Computed values

crystal & symmetry & method & result \\
\hline
Ca3ScNSb2 & Immm, #71 & MS1 & cell volume (14 atoms) 347.0 Å³ \\
Ti2CdSi & Imma, #74 & GGA-PBEsol & cell volume 509.2 Å³; number of formula units Z 8 \\
CoNi2Sn8 & P-1, #2 & HSE & cell volume 237.0 Å³; number of formula units Z 1 \\
C6H11Cl3O2 & P2_1/c, #14 & PET-MAD-S 1.6+D3(BJ) (machine-learned potential) & cell volume (Z = 4) 881.1 Å³ \\
high-pressure clinoenstatite (MgSiO3) & C2/c & MS1 & cell volume 409.2 Å³; number of atoms in the cell 40 \\
Li5AgIn2Al4Se12 & I-4, #82 & MACE-MPA-0 (machine-learned potential) & cell volume 1207 Å³; number of formula units Z 2 \\
TaMo2 & Cmme, #67 & GGA-PBEsol & cell volume 192.5 Å³; number of formula units Z 4 \\
CoNiSi & Pmc2_1, #26 & r²SCAN & cell volume 126.5 Å³; number of formula units Z 4 \\
Ni6CoCu2In6 & R-3, #148 & PET-OMat-S (machine-learned potential) & cell volume (hexagonal axes, Z = 3) 728.0 Å³ \\
TlBOF2 & Pnma, #62 & r²SCAN & cell volume (20 atoms) 286.6 Å³; volume per atom 14.33 Å³ \\
La2OsRhSi4 & Amm2, #38 & GGA-PBEsol & cell volume (16 atoms) 298.4 Å³; volume per atom 18.65 Å³ \\
MoSnPt3Se10 & P3m1, #156 & rVV10 & cell volume (Z = 1) 344.1 Å³; volume per atom 22.94 Å³ \\
AgGaTi2O6 & P4/mmm, #123 & MACE-MPA-0 (machine-learned potential) & cell volume (10 atoms) 115.4 Å³ \\
MgTlAs & R-3m, #166 & rev-vdW-DF2 & cell volume (hexagonal axes) 487.1 Å³; number of formula units Z 6; volume per atom 27.06 Å³ \\
Ga2AlF7 & Cmcm, #63 & r2SCAN+rVV10 & cell volume (40 atoms) 460.8 Å³; volume per atom 11.52 Å³ \\
Ga8P5N2Sb & R3m, #160 & PW91 & cell volume (hexagonal axes) 956.2 Å³; number of atoms in the cell 48; volume per atom 19.92 Å³ \\
LiZnPO4 & Pna21 & r²SCAN & cell volume 330.1 Å³; number of formula units Z 4 \\
ScAgGa & P-6m2, #187 & revTPSS & cell volume 53.77 Å³; number of formula units Z 1 \\
Mn4Pd3Fe & P4/mmm, #123 & PET-OMat-S (machine-learned potential) & cell volume (Z = 1) 114.0 Å³ \\
Ge4Sn2SeTe5 & P3m1, #156 & GGA-PBEsol & cell volume 324.2 Å³; number of atoms in the cell 12 \\
Na2AlI3 & Immm & r²SCAN & cell volume (Z = 2) 420.1 Å³; volume per atom 35.01 Å³ \\
LiPuPt & P6_3/mmc, #194 & GGA-PBE & cell volume (Z = 2) 115.6 Å³ \\
Ta4Mo3 & P6/mmm & PET-OMat-S (machine-learned potential) & cell volume (Z = 1) 123.4 Å³; volume per atom 17.62 Å³ \\
YCoSi & P4/nmm, #129 & PET-OMat-S (machine-learned potential) & cell volume (6 atoms) 104.4 Å³ \\